{"formula": "Mo5TeO16 (100) surface", "sg": "Pma2", "xc": "DFT (r2SCAN)", "surface ionisation energy [eV]": 6.01}
{"formula": "Zn4MnTe5 (30-2) surface", "sg": "Cm", "case": "Zn4MnTe5 termination above Zn4MnTe5, from the bulk band edges", "xc": "r²SCAN+rVV10", "surface ionisation energy [eV]": 5.45}
{"formula": "Rh2O3", "sg": "Pbcn", "case": "(100) surface, 14.5 Å film", "xc": "r²SCAN+SOC", "surface ionisation energy [eV]": 4.71}
{"formula": "BaCu2SnS4 (barium copper tin sulfide)", "sg": "P3_121", "case": "(10-10) slab, S termination above CuS, from the bulk band edges", "xc": "hybrid DFT (HSE06)", "surface ionisation energy [eV]": 5.14}
{"formula": "KErW2O8", "sg": "C2/c", "case": "(001) surface, ending in O over O, O and O, from the bulk band edges", "xc": "hybrid DFT (HSE06)", "remark": "4f levels left out", "surface ionisation energy [eV]": 8.62}
{"formula": "luzonite-type InGa3P4", "sg": "P-43m", "case": "(210) surface, ending in P over InGa, from the bulk band edges", "xc": "hybrid DFT (HSE06)", "surface ionisation energy [eV]": 5.17}
{"formula": "Sr2PbO4 (strontium orthoplumbate)", "sg": "Pbam", "case": "(010) slab, Sr termination above O, from the bulk band edges", "xc": "DFT (r2SCAN)", "surface ionisation energy [eV]": 4.57}
{"formula": "huntite-type neodymium iron borate (11-23) surface", "case": "O termination above 2 O and B, from the bulk band edges", "xc": "r²SCAN+U", "remark": "4f levels left out", "surface ionisation energy [eV]": 6.84}